Calculated properties

* Pt6MnMg (space group P4/mmm, tetragonal): r2SCAN resistivity × MFP, worst axis 8.20 ×10⁻¹⁶ Ω m², current spin polarisation P 3 %
* Mg6RuGa2 (space group P-62m): r2SCAN resistivity × MFP, worst axis 25.2 ×10⁻¹⁶ Ω m², current spin polarisation P 16 %